[r²SCAN with spin–orbit coupling] In2CaS4 [Cmcm]: r²SCAN bandgap including SOC = 1.25 eV [experiment: In2CaS4 (Fd-3m): band gap = 1.98 eV]